{"formula": "Co₅FeO₁₂", "sg": "C2/m, No. 12", "xc": "r2SCAN+U+rVV10", "average volume of cobalt atoms by Bader partitioning [Å³]": 6.8, "average volume of iron atoms by Bader partitioning [Å³]": 6.4, "average volume of oxygen atoms by Bader partitioning [Å³]": 11.5}
{"formula": "C18H14N2O5", "sg": "Cmc21", "xc": "r2SCAN+rVV10", "average volume of carbon atoms by Bader partitioning [Å³]": 9.2, "average volume of hydrogen atoms by Bader partitioning [Å³]": 5.9, "average volume of oxygen atoms by Bader partitioning [Å³]": 15.7, "average volume of nitrogen atoms by Bader partitioning [Å³]": 16.1}
{"formula": "Y2ZnSe", "sg": "R-3m", "xc": "DFT (r2SCAN)", "average volume of yttrium atoms by Bader partitioning [Å³]": 17.1, "average volume of zinc atoms by Bader partitioning [Å³]": 33.3, "average volume of selenium atoms by Bader partitioning [Å³]": 30.9}
{"formula": "promethium(III) oxide (Pm₂O₃)", "sg": "C2/m, No. 12", "xc": "DFT (r2SCAN)", "average volume of promethium atoms by Bader partitioning [Å³]": 16.2, "average volume of oxygen atoms by Bader partitioning [Å³]": 14.8}